DFT results

ZnCr2TiO6 (space group R3, rhombohedral) | r2SCAN+U and HSE06 | C15: -4.5 GPa
CuNi9O10 (space group P-1, triclinic) | r2SCAN+U | C11: 352 GPa | C12: 141 GPa | C13: 150 GPa | C22: 311 GPa | C23: 152 GPa | C33: 336 GPa
MnFeAlSi (space group Pmmm) | r2SCAN | C44: 170 GPa | C55: 89.2 GPa | C66: 91.7 GPa
V5Zn2C3 (space group R-3m, rhombohedral) | r2SCAN | C11: 384 GPa | C12: 89.5 GPa | C13: 110 GPa | C33: 297 GPa | C44: 120 GPa | C14: -4.0 GPa
Sc3RhInAl2Ge2 (space group Amm2, orthorhombic) | r2SCAN | C44: 65.8 GPa | C55: 88.8 GPa | C66: 91.1 GPa
C4H6CdClN3O3S (space group P-1, triclinic) | r2SCAN+rVV10 | C11: 40.4 GPa | C12: 19.2 GPa | C13: 28.6 GPa | C22: 61.7 GPa | C23: 21.2 GPa | C33: 44.4 GPa
cupric tungstate (CuWO4) (space group P-1, triclinic) | r2SCAN | C24: 19.6 GPa | C25: 2.1 GPa | C26: 55.5 GPa | C34: 25.2 GPa | C35: 8.6 GPa | C36: 10.2 GPa
SrAg4In6 (space group P-6m2) | r2SCAN | C11: 75.5 GPa | C12: 57.4 GPa | C13: 45.6 GPa | C33: 81.0 GPa | C44: 19.0 GPa
LaY2MgN (space group P4/mmm) | r2SCAN | C11: 119 GPa | C12: 54.0 GPa | C13: 33.5 GPa | C33: 136 GPa | C44: 47.8 GPa | C66: 49.7 GPa
LaZrF7 (space group P21, monoclinic) | r2SCAN | C46: 1.9 GPa
LaCuAg (space group C2/m, monoclinic) | r2SCAN | C46: 5.0 GPa
ScZrAu6 (space group Pmm2, orthorhombic) | r2SCAN | C44: 57.2 GPa | C55: 36.9 GPa | C66: 35.3 GPa
Li2SrThF8 (space group I-4) | r2SCAN | C11: 91.0 GPa | C12: 48.6 GPa | C13: 53.3 GPa | C33: 129 GPa | C44: 30.4 GPa | C66: 25.6 GPa
bismuth disulfide (BiS2) (space group C2/m, monoclinic) | r2SCAN+rVV10 | C11: 46.6 GPa | C12: 20.8 GPa | C13: 10.9 GPa | C22: 74.4 GPa | C23: 13.0 GPa | C33: 40.9 GPa
Ti2Nb5Mo4 (space group C2/m, monoclinic) | r2SCAN | C46: 20.5 GPa
CsCu2NbTe4 (space group Pna21) | r2SCAN+rVV10 | C11: 46.6 GPa | C12: 8.2 GPa | C13: 13.4 GPa | C22: 27.6 GPa | C23: 11.5 GPa | C33: 54.3 GPa
PtGaTaO6 (space group P42nm) | r2SCAN | C11: 297 GPa | C12: 227 GPa | C13: 173 GPa | C33: 466 GPa | C44: 106 GPa | C66: 213 GPa
Pd2HfF8 (space group C2/m, monoclinic) | r2SCAN | C46: 1.3 GPa
CoMn4O8 (space group R-3m, rhombohedral) | r2SCAN+U | C11: 285 GPa | C12: 84.2 GPa | C13: 47.2 GPa | C33: 136 GPa | C44: 31.4 GPa | C14: 0.6 GPa
luberoite (Pt5Se4) | r2SCAN | C11: 236 GPa | C12: 134 GPa | C13: 90.8 GPa | C22: 178 GPa | C23: 114 GPa | C33: 208 GPa
Zr2TiAu (space group Ama2) | r2SCAN | C11: 228 GPa | C12: 76.2 GPa | C13: 79.4 GPa | C22: 192 GPa | C23: 101 GPa | C33: 201 GPa
CaLaPt2P2 (space group P-3m1, trigonal) | r2SCAN | C11: 220 GPa | C12: 121 GPa | C13: 51.5 GPa | C33: 138 GPa | C44: 40.2 GPa | C14: -8.0 GPa
NiTi2O2(PO4)2 (space group P21/c) | r2SCAN+U | C11: 284 GPa | C12: 82.7 GPa | C13: 80.3 GPa | C22: 176 GPa | C23: 68.5 GPa | C33: 164 GPa
K2N2SO5 (space group Pnma, orthorhombic) | r2SCAN | C11: 58.6 GPa | C12: 14.4 GPa | C13: 18.9 GPa | C22: 66.6 GPa | C23: 11.7 GPa | C33: 67.3 GPa
Na2ZnCl4 (space group Pnma) | r2SCAN | C11: 25.3 GPa | C12: 13.4 GPa | C13: 14.4 GPa | C22: 26.7 GPa | C23: 14.8 GPa | C33: 41.8 GPa
Ca2PtSnO6 (space group P21/c, monoclinic) | r2SCAN | C46: -4.4 GPa
Zr2Pd3Zn (space group P4mm) | r2SCAN | C11: 178 GPa | C12: 149 GPa | C13: 110 GPa | C33: 262 GPa | C44: 51.9 GPa | C66: 97.0 GPa
NdIrGe (space group Pnma, orthorhombic) | r2SCAN | C11: 173 GPa | C12: 89.6 GPa | C13: 95.3 GPa | C22: 206 GPa | C23: 127 GPa | C33: 180 GPa
K3SnSe3 (space group P21/c, monoclinic) | r2SCAN+rVV10 | C44: 10.8 GPa | C55: 12.7 GPa | C66: 11.5 GPa | C15: 0.5 GPa | C25: -0.1 GPa | C35: 3.2 GPa
SrAl2(P2O7)2 (space group P-1, triclinic) | r2SCAN | C44: 69.8 GPa | C55: 67.8 GPa | C66: 43.9 GPa | C14: 6.4 GPa | C15: -17.1 GPa | C16: 17.7 GPa
BaSrMnS3 (space group Pnma) | r2SCAN+rVV10 | C44: 31.4 GPa | C55: 29.5 GPa | C66: 39.7 GPa
CsPaTeO6 (space group Imma, orthorhombic) | r2SCAN | C11: 200 GPa | C12: 44.4 GPa | C13: 73.4 GPa | C22: 163 GPa | C23: 57.9 GPa | C33: 154 GPa